Calculated properties

crystal & space group & functional & unit cell volume [Å³] & number of formula units Z \\
\hline
Hf4C2AsS & P-6m2 & r²SCAN & 122.6 & 1 \\
Cr$_3$MoO$_{12}$ & I4mm, No. 107 & PET-OMat-S (machine-learned potential) & 488.5 & 2 \\